Calculated properties

| Compound | Space group | Theory | Result |
|---|---|---|---|
| zincblende indium monophosphide | - | DFT-PBEsol | unit cell volume (Z = 4) 202.6 Å³ |
| CuAg3Hg2Si2S8 | No. 1 | DFT-PBEsol | cell volume V 334.4 Å³; number of atoms in the cell 16 |
| TaNb2N3 | No. 157 | DFT-r2SCAN | unit-cell volume 156.9 Å³; number of formula units Z 2 |
| LiBeN | No. 129 | rev-vdW-DF2 | conventional cell volume 43.20 Å³; number of formula units Z 2 |
| BeZn3S4 | No. 215 | DFT-PBEsol | cell volume V 142.8 Å³; number of atoms in the cell 8 |
| TiMo | No. 221 | DFT-PBEsol | cell volume V (2 atoms) 30.59 Å³ |
| MgSc5O8 | No. 166 | DFT-r2SCAN | unit cell volume (hexagonal axes, 42 atoms) 507.8 Å³; volume per atom 12.09 Å³ |
| AgZrRuRh | No. 216 | PET-OMat-S (machine-learned potential) | unit cell volume 265.1 Å³; number of atoms in the cell 16; volume per atom 16.57 Å³ |
| caesium hexafluorogermanate (Cs2GeF6) | No. 225 | PET-MAD-S 1.6+D3(BJ) (machine-learned potential) | conventional cell volume (Z = 4) 707.6 Å³ |
| discandium trisulfide (Sc2S3) | No. 2 | DFT-r2SCAN | volume of the unit cell (20 atoms) 425.6 Å³ |
| lithium indium double tungstate (LiInW2O8) | No. 15 | r2SCANh | volume of the unit cell (48 atoms) 546.2 Å³ |
| LuSeF | P-6m2 | DFT-r2SCAN | cell volume V 51.96 Å³; number of atoms in the cell 3; volume per atom 17.32 Å³ |
| YAg2BS4 | No. 121 | DFT-r2SCAN | conventional cell volume (16 atoms) 301.6 Å³ |
| MgGa2SiO6 | No. 187 | DFT-PBE | unit cell volume (Z = 1) 104.5 Å³ |
| rocksalt lead monoselenide | - | DFT-HSE06 | unit-cell volume 234.6 Å³; number of formula units Z 4 |
| CoGa3O6 | No. 2 | r2SCAN+U | volume of the conventional unit cell (20 atoms) 211.0 Å³; volume per atom 10.55 Å³ |
| defect chalcopyrite cobalt thiogallate | - | DFT-PBEsol | cell volume V (14 atoms) 277.3 Å³ |
| Au3Cu | No. 59 | EAM (force field) | unit cell volume (8 atoms) 126.1 Å³; volume per atom 15.76 Å³ |
| MgYAg2Si2 | No. 164 | DFT (LDA) | unit cell volume 106.0 Å³; number of formula units Z 1; volume per atom 17.66 Å³ |
| Na3YBr6 | P21/c | r2SCAN+rVV10 | conventional cell volume 573.2 Å³; number of atoms in the cell 20 |
| Zn6Se5Te | No. 146 | Stillinger-Weber (force field) | conventional cell volume (hexagonal axes, 36 atoms) 857.3 Å³; volume per atom 23.81 Å³ |
| K2Cd3Te4 | Ibam | r2SCAN+rVV10 | volume of the conventional unit cell 1253 Å³; number of atoms in the cell 36 |
| InSn | No. 221 | PET-MAD-S 1.6 (machine-learned potential) | unit cell volume 52.71 Å³; number of atoms in the cell 2 |
| CsRbCd2Bi2 | No. 99 | HISS+SOC | unit cell volume (6 atoms) 229.1 Å³ |
| Rb2NaAgTiSe4 | No. 21 | LAK | cell volume (18 atoms) 579.4 Å³ |
| ordered CdSe0.5Te0.5 | No. 160 | DFT-PBEsol | cell volume V (hexagonal axes) 370.8 Å³; number of atoms in the cell 12; volume per atom 30.90 Å³ |
| cesium fluoborate (CsBF4) | No. 140 | DFT-r2SCAN | cell volume (Z = 4) 432.0 Å³; volume per atom 18.00 Å³ |
| MgZnSe2 | No. 122 | PET-OMAD-S (machine-learned potential) | unit cell volume 387.6 Å³; number of formula units Z 4 |
| europium digermanide (EuGe2) | No. 139 | DFT-r2SCAN | cell volume (6 atoms) 156.6 Å³ |
| Co2As2O5 | No. 5 | r2SCAN+U | unit-cell volume (Z = 4) 656.6 Å³ |
| TaTi2SiC4 | P3m1 | AM05 | unit cell volume 99.90 Å³; number of formula units Z 1; volume per atom 12.49 Å³ |
| zincblende cadmium monoxide | - | MACE-MPA-0+D3(BJ) (machine-learned potential) | volume of the conventional unit cell (8 atoms) 133.4 Å³ |